First-principles data

When ThPt3 (space group I4/mmm) is calculated with DFT (r2SCAN), the formation energy is -1.1 eV/atom.